Simulation summary

Task: estimate the r2SCAN+rVV10 shifted to the HSE06 gap result for RbCuPaSe3 in Cmcm.
Answer: n (E ∥ a, λ = 589 nm) 2.62, b-axis refractive index at 589 nm 2.30 and refractive index nc at 589 nm 2.68

Q: What does r2SCAN+rVV10 shifted to the HSE06 gap give for FeSb2Se4 in C2/m?
A: The refractive index (589 nm, nearly ⊥ ab plane) is 3.95, the n(589 nm) at 41° from the a axis is 4.48 and the refractive index at 589 nm for light polarized at 41° to b is 4.74.

Task: estimate the r2SCAN shifted to the HSE06 gap result for K2Ag2PuS4 in C2/m.
Answer: n(589 nm) at 9° from the a axis 1.95, b-axis refractive index at 589 nm 2.12 and refractive index (589 nm, nearly ⊥ ab plane) 2.43

Q: What does r2SCAN shifted to the HSE06 gap give for LiMnPaS4 in Imma?
A: The n (E ∥ a, λ = 589 nm) is 2.62, the b-axis refractive index at 589 nm is 2.83 and the refractive index nc at 589 nm is 2.83.

Q: What does r2SCAN+rVV10 shifted to the HSE06 gap give for Ba2SeF2 in I4/mmm?
A: The refractive index for 589 nm light polarised normal to the c axis is 2.04 and the refractive index nc at 589 nm is 1.98.

Q: What does r2SCAN shifted to the HSE06 gap give for AuCrS2 in R-3m?
A: The refractive index for 589 nm light polarised normal to the c axis is 3.18 and the refractive index nc at 589 nm is 3.39.

Q: What does r2SCAN+rVV10 shifted to the HSE06 gap give for BaPb5S6 in C2/m?
A: The n(589 nm) at 38° from the a axis is 3.97, the b-axis refractive index at 589 nm is 4.00 and the principal refractive index at 589 nm (axis inclined 19° to c) is 4.11.

Q: What does r2SCAN+U shifted to the HSE06 gap give for KVO(AsO4) in Pna21?
A: The n (E ∥ a, λ = 589 nm) is 1.86, the b-axis refractive index at 589 nm is 1.85 and the refractive index nc at 589 nm is 1.93.

Task: estimate the r2SCAN shifted to the HSE06 gap result for CuScSe2 in Pnma.
Answer: n (E ∥ a, λ = 589 nm) 3.54, b-axis refractive index at 589 nm 3.85 and refractive index nc at 589 nm 3.83

Q: What does r2SCAN+U+rVV10 shifted to the HSE06 gap give for Tl2VCl3F in Immm?
A: The n (E ∥ a, λ = 589 nm) is 2.07, the b-axis refractive index at 589 nm is 2.11 and the refractive index nc at 589 nm is 2.09.

Task: estimate the r2SCAN+rVV10 shifted to the HSE06 gap result for RbSrYCl6 in P-31c.
Answer: refractive index for 589 nm light polarised normal to the c axis 1.64 and refractive index nc at 589 nm 1.62

Q: What does r2SCAN+rVV10 shifted to the HSE06 gap give for C18H18FNO in P-1?
A: The refractive index at 589 nm for light polarized at 40° to b is 1.64, the n(589 nm) at 34° from the a axis is 1.80 and the refractive index at 589 nm for light polarized at 51° to b is 1.92.

Task: estimate the r2SCAN+U+rVV10 shifted to the HSE06 gap result for Mg2CrI6 in C2/m.
Answer: principal refractive index at 589 nm (axis inclined 19° to c) 2.05, n(589 nm) at 21° from the a axis 2.15 and b-axis refractive index at 589 nm 2.17

Task: estimate the r2SCAN shifted to the HSE06 gap result for KAgCeF6 in P-3.
Answer: refractive index for 589 nm light polarised normal to the c axis 2.14 and refractive index nc at 589 nm 1.95

Q: What does r2SCAN+rVV10 shifted to the HSE06 gap give for Ba2SrAs4 in Fdd2?
A: The n (E ∥ a, λ = 589 nm) is 4.56, the b-axis refractive index at 589 nm is 3.34 and the refractive index nc at 589 nm is 3.21.

Task: estimate the r2SCAN shifted to the HSE06 gap result for potassium yttrium tetrafluoride (KYF4) in P3_1.
Answer: refractive index for 589 nm light polarised normal to the c axis 1.45 and refractive index nc at 589 nm 1.44

Q: What does r2SCAN shifted to the HSE06 gap give for Ca4PS2Br in P2/m?
A: The b-axis refractive index at 589 nm is 2.38, the principal refractive index at 589 nm (axis inclined 35° to c) is 2.48 and the n(589 nm) at 17° from the a axis is 2.53.

Q: What does r2SCAN+U shifted to the HSE06 gap give for CaV4O8 in C2/m?
A: The b-axis refractive index at 589 nm is 1.95, the RI (λ = 589 nm, ⊥ ab plane) is 1.95 and the n (E ∥ a, λ = 589 nm) is 3.28.

Q: What does r2SCAN shifted to the HSE06 gap + SOC give for Rb2K2HgBi2 in R-3m?
A: The refractive index for 589 nm light polarised normal to the c axis is 2.50 and the refractive index nc at 589 nm is 4.32.

Task: estimate the r2SCAN shifted to the HSE06 gap result for DyErCu2O2Se2 in P4mm.
Answer: refractive index for 589 nm light polarised normal to the c axis 2.82 and refractive index nc at 589 nm 2.68

Task: estimate the r2SCAN+rVV10 shifted to the HSE06 gap result for KAg2InCl6 in R3.
Answer: refractive index for 589 nm light polarised normal to the c axis 1.87 and refractive index nc at 589 nm 1.86

Task: estimate the r2SCAN+rVV10 shifted to the HSE06 gap result for Y4RuCl4 in C2/c.
Answer: b-axis refractive index at 589 nm 2.88, n(589 nm) at 20° from the a axis 3.04 and principal refractive index at 589 nm (axis inclined 20° to c) 3.95

Q: What does r2SCAN+U+rVV10 shifted to the HSE06 gap give for AgCrSnCl6 in P312?
A: The refractive index for 589 nm light polarised normal to the c axis is 2.32 and the refractive index nc at 589 nm is 2.37.

Q: What does r2SCAN+rVV10 shifted to the HSE06 gap give for Cu2HgSiTe3Se in Cm?
A: The n(589 nm) at 15° from the a axis is 3.67, the b-axis refractive index at 589 nm is 3.95 and the principal refractive index at 589 nm (axis inclined 21° to c) is 3.98.